First-principles data

PBEsol run on MoRh6Ga [P4/mmm], +2.4% uniaxial strain along [100] finished: D(E) averaged from about 0.2 eV below to about 0.2 eV above EF = 0.695 states/eV per atom, strain energy Es = 8.913 meV per atom, uniaxial tensile stress (negative in compression) = 8.314 GPa
r2SCAN with HSE06 band edges run on MoMg3N4 [Pmn21, #31], interstitial molybdenum (Mo_i), reservoirs: phases into which the host would decompose (remark: further charges may be stable) finished: E_form at the VBM (q = +3) = -0.43 eV, E_form at the VBM (q = +2) = 0.94 eV, E_form at the VBM (q = +1) = 3.51 eV
PBEsol run on Zr3Ru2Ir [P4/mmm] finished: θD^el = 326.9 K
r2SCAN run on PtZrBa [P4/nmm, #129] finished: calculated energy gap = 0.00 eV
MS1 run on Na2NiBr5 [I4mm] finished: magnetic moment = 0.12 μB per atom
DD-RSH-CAM run on Ba2BiTaO6 [C2/m], O vacancy, site 8j at 0.03 0.27 0.31 (remark: further charges may be stable; The perfect crystal gains by a distortion that a defect or a carrier set off in another calculation, so it is probably unstable at 0 K, and these numbers are for the undistorted form) finished: (+2/0) defect level above the top of the valence band = 2.61 eV, (+2/0) defect level below the bottom of the conduction band = 1.62 eV
MACE-MPA-0 (machine-learned potential) run on Al4RuNi2 [R3m, #160] finished: lowest zone-center optical phonon frequency (negative if imaginary) = 55.54 cm⁻¹
DD-RSH-CAM run on C17H17ClN2O3 [P-1, #2], oxygen vacancy (V_O), on the 2i (0.36, 0.1, 0.65) site finished: (0/-1) defect level above the top of the valence band = 4.10 eV, (0/-1) defect level below the bottom of the conduction band = 1.16 eV, (-1/-2) defect level above the top of the valence band = 4.70 eV, (-1/-2) defect level below the bottom of the conduction band = 0.56 eV